Stillinger-Weber (force field) gives HgSTeZn (space group R3m) a unit cell volume (hexagonal axes) of 319.4 Å³, a number of formula units Z of 3 and a volume per atom of 26.61 Å³.
DFT (PBE) gives C3GeSi7Sn3 (space group Cm) a unit cell volume of 516.9 Å³ and a number of formula units Z of 2.
DFT (r2SCAN) gives Cu2IrPtZn4 (space group P4/mmm) a unit cell volume (8 atoms) of 105.9 Å³ and a volume per atom of 13.24 Å³.
rev-vdW-DF2 gives Mo2Se4Te4TiW (space group Cm) a unit cell volume (Z = 2) of 556.4 Å³.
PBE+D3(BJ) predicts that BiS4V (space group P-6m2) has a unit cell volume of 120.4 Å³ and a number of atoms in the cell of 6.
DFT (PBEsol) gives Ca4SnPbO8 (space group P2/m) a unit cell volume (14 atoms) of 186.5 Å³.
SevenNet-l3i5 (machine-learned potential) gives V5Cr3 (space group P4/mmm) a unit cell volume of 100.5 Å³ and a number of atoms in the cell of 8.
Stillinger-Weber (force field) predicts that Cd4SSe2Te (space group P-42m) has a unit cell volume of 227.4 Å³ and a number of formula units Z of 1.